Computed values

* MgCd3Hg2Se2Te4 (P1): HSE06 mean distance from Mg to its 4 nearest neighbours 2.713 Å